DFT results

With r2SCAN, we obtain for InGaTe [P3m1] a cell volume of 82.43 Å³ and a number of atoms in the cell of 3.
With r²SCAN+U, we obtain for EuNiAtO6 [P312] a cell volume of 121.0 Å³ and a number of formula units Z of 1.
With PBEsol, we obtain for Y$_3$Sc$_2$AlN$_6$ [C2/m] a cell volume (Z = 2) of 297.4 Å³.
With PBE, we obtain for LiNbS$_3$ [R3c] a cell volume (hexagonal axes) of 588.5 Å³ and a number of formula units Z of 6.
With SevenNet-0 (machine-learned potential), we obtain for LiAuPdO$_2$ [Imm2] a cell volume of 124.7 Å³, a number of formula units Z of 2 and a volume per atom of 12.47 Å³.
With HSE06, we obtain for IrRhZnAl [F$\bar{4}$3m] a cell volume of 212.7 Å³ and a number of formula units Z of 4.
Calculations on K$_2$ScReO$_6$ [P4mm] with r2SCAN yield a cell volume of 131.4 Å³ and a number of formula units Z of 1.
Calculations on TiMo$_2$ [Cmmm] with PET-OMAD-S (machine-learned potential) yield a cell volume (12 atoms) of 183.2 Å³.
With MACE-MPA-0 (machine-learned potential), we obtain for La$_2$ZnSnO$_6$ [P4/mmm] a cell volume (Z = 1) of 132.4 Å³ and a volume per atom of 13.24 Å³.
Calculations on RhPSe [P213] with r2SCAN yield a cell volume (12 atoms) of 197.8 Å³.
Calculations on ScPd2Au [P4/mmm] with PET-OMat-S (machine-learned potential) yield a cell volume of 66.49 Å³, a number of formula units Z of 1 and a volume per atom of 16.62 Å³.
With r2SCAN, we obtain for B1 neodymium monoselenide a cell volume of 217.7 Å³, a number of atoms in the cell of 8 and a volume per atom of 27.21 Å³.
Calculations on Tl2CrBr4 [I4/mmm] with r²SCAN+U+rVV10 yield a cell volume of 439.3 Å³ and a number of formula units Z of 2.
Calculations on marcasite-type RuSb2 [Pnnm] with r²SCAN-L yield a cell volume (6 atoms) of 131.1 Å³.
Calculations on Ba$_2$Cu$_2$Se$_3$ [P2$_1$/m] with r2SCAN yield a cell volume of 1849 Å³, a number of atoms in the cell of 70 and a volume per atom of 26.42 Å³.
With r2SCAN, we obtain for TiNb2B4C [R-3m] a cell volume (hexagonal axes, Z = 3) of 226.8 Å³ and a volume per atom of 9.450 Å³.
Calculations on Li3GaGeO5 [Pna21] with r2SCAN yield a cell volume of 424.0 Å³ and a number of atoms in the cell of 40.
With MEAM (force field), we obtain for MnFe7 [P2/m] a cell volume of 94.35 Å³, a number of formula units Z of 1 and a volume per atom of 11.79 Å³.
Calculations on alpha-tin monoxide [P4/nmm] with PBE+D3(BJ) yield a cell volume (Z = 2) of 69.93 Å³ and a volume per atom of 17.48 Å³.
With PET-OMat-S+D3(BJ) (machine-learned potential), we obtain for rock salt barium oxide a cell volume (8 atoms) of 172.8 Å³.
Calculations on Ru$_3$NiSi$_3$ [Pnma] with PBE yield a cell volume (28 atoms) of 348.6 Å³ and a volume per atom of 12.45 Å³.
With r2SCAN, we obtain for Fe$_2$Co$_3$Ni$_2$ [C2/m] a cell volume (14 atoms) of 154.3 Å³.
With PBEsol, we obtain for BaCaCdAg [Amm2] a cell volume of 256.5 Å³ and a number of atoms in the cell of 8.
With r²SCAN+rVV10, we obtain for SrAu$_2$SiSe$_4$ [C222$_1$] a cell volume (Z = 4) of 806.4 Å³.